First-principles data

[DFT-r2SCAN] orthorhombic W2SiB (Cmcm): ρ_calc = 13.89 g/cc, ΔE vs. competing phases = 4 meV per atom, cohesive energy (E_coh) = 7.01 eV atom⁻¹, DOS at E_F = 0.35 per eV per atom
[DFT-r2SCAN] orthorhombic bismuth tantalate (C2221): ρ_calc = 6.95 g/cc, ΔE vs. competing phases = 189 meV per atom, cohesive energy (E_coh) = 5.84 eV atom⁻¹; vs observed: BiTaO4 (phase not stated): density = 9.149 g/cm³ (from XRD lattice parameters)